According to DFT-r2SCAN, NaCaScO3 (C2/m) has a total magnetic moment of 0.00 μB per formula unit.

At the DFT-r2SCAN level, Sn3Se3S (P2_1/m, #11) shows a total magnetic moment of 0.00 μB per formula unit.

At the r2SCAN+rVV10 level, Rh2CuSb (I4/mmm, #139) shows a total magnetic moment of 0.00 μB per formula unit.

At the DFT-r2SCAN level, Nb3Mo3SnSi (R3, #146) shows a total magnetic moment of 0.00 μB per formula unit.